rev-vdW-DF2 gives rhombohedral ReCl6 (R-3) a net magnetic moment of 0.99 μB per formula unit.
GGA-PBE gives Hf2SbS5Br (Pc) a net magnetic moment of 0.00 μB per formula unit.
r2SCAN meta-GGA gives tetragonal ZnCrO4 (I4_1/amd) a net magnetic moment of 0.00 μB per formula unit.
r²SCAN+rVV10 predicts that tetragonal NbFe2 (I4/mmm) has a net magnetic moment of 3.7 μB per formula unit.
DFT-LDA predicts that MnCdAl2 (I4/mmm) has a net magnetic moment of 0.00 μB per formula unit.
r2SCAN meta-GGA predicts that Hf3Ta3Sn2C4 (P-3m1) has a net magnetic moment of 0.00 μB per formula unit.
r2SCAN meta-GGA gives tetragonal SrTa2H7 (I4_1md) a net magnetic moment of 0.00 μB per formula unit.
r²SCAN+rVV10 gives Ho2LuScS6 (R3) (remark: 4f moments left out) a net magnetic moment of 0.00 μB per formula unit.
rev-vdW-DF2 predicts that α-NiS has a net magnetic moment of 0.00 μB per formula unit.
GGA-PBEsol predicts that InVF6 (Fm-3m) has a net magnetic moment of 2.0 μB per formula unit.
GGA-PBEsol predicts that tetragonal MoCo2Pt (P4/mmm) has a net magnetic moment of 0.18 μB per formula unit.
r2SCAN meta-GGA gives Th16As2O29 (Fmm2) a net magnetic moment of 0.00 μB per formula unit.
r2SCAN meta-GGA predicts that tetragonal LuIrIn5 (P4/mmm) has a net magnetic moment of 0.00 μB per formula unit.
r2SCAN meta-GGA gives monoclinic YHfO2N (Cm) a net magnetic moment of 0.00 μB per formula unit.
r2SCAN meta-GGA gives RbAmO3 (Pm-3m) a net magnetic moment of 0.00 μB per formula unit.
RPBE gives Heusler Ni2TiAl a net magnetic moment of 0.00 μB per formula unit.
r2SCAN meta-GGA gives cubic La3Ga3Cr2O12 (Ia-3d) a net magnetic moment of 0.00 μB per formula unit.
AM05 gives Fe6SnSi (P4/mmm) a net magnetic moment of 11.02 μB per formula unit.
r²SCAN+U predicts that monoclinic Li2Ag3PuO6 (C2/m) has a net magnetic moment of 1.00 μB per formula unit.
r²SCAN+rVV10 gives Zn(OH)2·H2O (Pc) a net magnetic moment of 0.00 μB per formula unit.
r²SCAN+D3(BJ) predicts that triclinic CuAs2O6 (P-1) (remark: another spin order may be lower) has a net magnetic moment of 1.00 μB per formula unit.
GGA-PBEsol predicts that hexagonal Sc2TlC (P6_3/mmc) has a net magnetic moment of 0.00 μB per formula unit.
GGA-PBEsol predicts that orthorhombic CoP has a net magnetic moment of 0.00 μB per formula unit.
HSE06 hybrid DFT gives tetragonal HfZrIr2Co2In2 (P-4m2) (remark: another spin order may be lower) a net magnetic moment of 2.03 μB per formula unit.
r²SCAN+rVV10 gives monoclinic Ga2Sn2O5 (C2) a net magnetic moment of 0.00 μB per formula unit.
GGA-PBE gives trigonal Co2CuIn (P3m1) (remark: another spin order may be lower) a net magnetic moment of 3.29 μB per formula unit.
GGA-PBEsol gives tetragonal CoCdAs (P4/nmm) (remark: another spin order may be lower) a net magnetic moment of 0.74 μB per formula unit.
r²SCAN+rVV10 predicts that tetragonal Pd2BeI (P4/nmm) has a net magnetic moment of 0.00 μB per formula unit.
HSE06 hybrid DFT gives CoNiPt2 (P-6m2) (remark: another spin order may be lower) a net magnetic moment of 4.00 μB per formula unit.
DFT-LDA predicts that trigonal TaReS3Te (P3m1) has a net magnetic moment of 0.00 μB per formula unit.
r2SCAN meta-GGA predicts that ZnZrN2 (P63/mmc) has a net magnetic moment of 0.00 μB per formula unit.
r2SCAN meta-GGA gives Fe2CoGe (Pmmn) a net magnetic moment of 6.98 μB per formula unit.